First-principles data

When BaCeMn2O6 (P4/mmm) is calculated with DFT-PBEsol, the reflectivity at 589 nm is 16.18 %, the refractive index at 589 nm is 1.726, the k at 589 nm is 0.898, the refractive index at 193 nm is 2.175 and the k at 193 nm is 0.950.
We ran DFT-PBEsol on BaSr4N2Te2 (C2/m) (remark: doubtful) and found that its hole effective mass m_h* harmonically averaged over directions is 1.589 m_e.
We ran DFT-r2SCAN on rhombohedral GaIr3Y2 (R-3m) and found that its volume is 18 Å^3/atom.
We ran DFT-r2SCAN on hexagonal InMnLa3S7 (P63) and found that its electric field gradient V_zz at La is 9.67 ×10²¹ V/m², its quadrupole asymmetry parameter for lanthanum is 0.99, its absolute value of eQV_zz/h at the lanthanum nucleus is 48.1 MHz, its frequency of the uppermost La NQR line is 9.23 MHz, its electric field gradient V_zz at Mn is -0.41 ×10²¹ V/m² and its quadrupole asymmetry parameter for manganese is 0.00.